DFT results

At the r2SCAN level, monoclinic BaCa2Ga2 (space group C2/m) shows a calcium site moment of 0.05 Bohr magnetons. At the r2SCAN level, cubic La3Pd6Zn2 (space group Im-3m) shows a lanthanum site moment of 0.05 Bohr magnetons.